DFT results

We ran r²SCAN on the (010) surface of Ta3O7Br in Cmcm and found that its surface ionization energy is 7.41 eV.
When the (0001) face of swedenborgite (NaBe4SbO7) (Sb-terminated, with 4 O beneath, from the bulk band edges) is calculated with r²SCAN, the surface ionization energy is 6.18 eV.
When orthorhombic Y2ZnS4(1 2 1) in Pnma, no. 62 (S-terminated, with 2 S beneath, from the bulk band edges) is calculated with r²SCAN, the surface ionization energy is 6.42 eV.
We ran r²SCAN on tetragonal Cs3CoF5(1 0 1) in I4/mcm, no. 140 and found that its surface ionization energy is 3.99 eV.
We ran r2SCAN+U on hexagonal Mg2Ge3O8(11-20) in P6_3mc, no. 186 and found that its surface ionization energy is 7.45 eV.
When the (101) surface of MgCdSn2P4 in I-4 (ending in half a plane of P over Mg, from the bulk band edges) is calculated with HSE, the surface ionization energy is 5.08 eV.
We ran HSE on monoclinic Sr4GaBi(0 0 1) in C2/c, no. 15 (film 12.3 angstroms in thickness) and found that its surface ionization energy is 2.62 eV.
We ran r²SCAN on the (110) surface of c-Zr3N4 in I-43d (ending in half a plane of Zr over ZrN, from the bulk band edges) and found that its surface ionization energy is 2.93 eV.